Computed values

## 1L-PtTe2/1L-WSe2
r2SCAN+rVV10 with HSE06 band edges results
remark: this method failed a lab check: barrier for holes
ΔEv (bottom layer relative to the top layer): -0.651 eV